DFT results

* Ta2Nb5B4C4 (Immm): r2SCAN net spin moment 0.00 Bohr magnetons per atom
* orthorhombic Ba4InTaO8 (Cmmm), temperature: 300 K: r2SCAN lattice thermal conductivity along the a axis 3.6 W m-1 K-1, κL along b 2.7 W m-1 K-1, κL,c 3.4 W m-1 K-1
* rhombohedral LaCoRh2Ga4 (R-3m): r2SCAN mean net atomic charge of La from Bader analysis 1.47 e, mean net atomic charge of Co from Bader analysis -0.08 e, mean net atomic charge of Rh from Bader analysis -1.02 e, mean net atomic charge of Ga from Bader analysis 0.16 e
* monoclinic SnMnS3 (P2_1/m): r2SCAN net spin moment 0.61 Bohr magnetons per atom
* MgRh deposited on β-Ga2O3(010): r²SCAN with HSE06 band edges (remark: this method failed its lab check) n-type Schottky barrier height 0.02 eV, p-type Schottky barrier height 4.17 eV
* La4Au3Sn (Pmm2): r2SCAN resistivity–mean free path product along the worst axis 50.1 ×10⁻¹⁶ Ω m², spin polarization P of the electric current -6 %
* pyrite-type PdAs2(100)/tetragonal Ga2Te5(121) stack: r²SCAN+rVV10 smallest cross-interface atomic separation 2.42 angstrom, potential step due to the interface dipole 0.02 eV
* BaCaAu3 (Cmcm): r2SCAN volume-specific absorption cross-section σ_abs/V of a small sphere in H₂O (400–700 nm) 27 μm²/μm³, volume-specific absorption cross-section σ_abs/V of a small sphere in H₂O (700–1350 nm) 10 μm²/μm³
* orthorhombic MgRh2Pt (Imma): r2SCAN Mg-site Vzz 1.04 ×10²¹ V/m², EFG asymmetry parameter η at the Mg site 0.05, magnitude of CQ(Mg) 5.00 MHz, maximum magnesium nuclear quadrupole resonance (NQR) frequency 1.50 MHz
* monoclinic Al2TiBr8 (C2/c): r²SCAN+U+rVV10 Weiss temperature -4.6 K
* orthorhombic Ca2Ag4SnGe3 (Amm2): r2SCAN average nearest-neighbor distance around Sn (CN = 5) 2.731 angstrom
* Y3MgAlS7 (P63): r2SCAN electron effective mass 1.70 m_0
* Sc6IrO12 (R-3): r2SCAN mean net atomic charge of Sc from Bader analysis 2.11 e, mean net atomic charge of Ir from Bader analysis 2.34 e, mean net atomic charge of O from Bader analysis -1.25 e
* rhombohedral La8SiAs3Te4 (R-3m): r²SCAN+rVV10 L* 60, CIELAB red-green coordinate a* -6, CIELAB b* -5, C*ab 8
* monoclinic Y3RhAu (P2_1/c): r2SCAN density of states at the Fermi level 0.73 per eV per atom
* orthorhombic Ca2NiPdSn4 (Amm2): r2SCAN elastic stiffness C44 26.3 GPa, elastic stiffness C55 19.4 GPa, elastic stiffness C66 55.7 GPa
* monoclinic Ti6WGa5 (C2/m): r2SCAN L* 78, CIELAB red-green coordinate a* 1, CIELAB b* 3, C*ab 3
* monoclinic ZrNbSn2S8 (Pm): HSE06+D3(BJ) density of electronic states g(E) within roughly 0.4 eV on either side of the Fermi level 0.150 states/eV per atom
* tetragonal Li2GdScF8 (I-4): r2SCAN energy above the convex hull 8 meV atom⁻¹, E_coh per atom 5.46 eV/atom, theoretical density 4.48 g cm⁻³
* tetragonal BaMoO4(001) covered by C15 ZrW2(100): r²SCAN+rVV10 with HSE06 band edges (remark: this method failed a lab check: a barrier's change between two metals on one substrate) n-type Schottky barrier height 0.77 eV, p-type Schottky barrier height 4.76 eV
* SrPt5As2 (Immm): r2SCAN ε′(633 nm) 0.73, imaginary dielectric function ε2(633 nm) 16
* monoclinic AgSeS2O8 (C2/m): r²SCAN+rVV10 (remark: has imaginary modes) min. phonon freq. (imag. as negative) -185 cm-1, phonon cutoff frequency 1327 cm-1
* tetragonal EuHfRh2 (P4/mmm): r2SCAN volume-specific absorption cross-section σ_abs/V of a small sphere in H₂O (400–700 nm) 20 μm²/μm³, volume-specific absorption cross-section σ_abs/V of a small sphere in H₂O (700–1350 nm) 5.8 μm²/μm³
* a-W4Ni: r2SCAN (remark: a learned potential made the glass; some cells are partly ordered; this method failed its lab check) total thermal conductivity at 100 K 2.27 W m-1 K-1, total thermal conductivity at 150 K 3.21 W m-1 K-1, total thermal conductivity at 200 K 4.11 W m-1 K-1, total thermal conductivity at 250 K 5.00 W m-1 K-1, total thermal conductivity at 400 K 7.68 W m-1 K-1, total thermal conductivity at 500 K 9.51 W m-1 K-1